First-principles data

r2SCAN+rVV10 run on orthorhombic AgGePS (Pca21) finished: net moment per formula unit = 0.00 μB
r2SCAN+rVV10 run on Rb2Pt3Se4 (Fmmm) finished: magnetic moment = 0.00 μB/formula unit
r2SCAN run on cubic zinc oxide (ZnO) (F-43m) finished: magnetic moment per formula unit = 0.00 μB
PBEsol run on rhombohedral Ag2NiO2 (R-3m) (remark: the magnetic order is undecided) finished: total magnetic moment = 0.47 μB/formula unit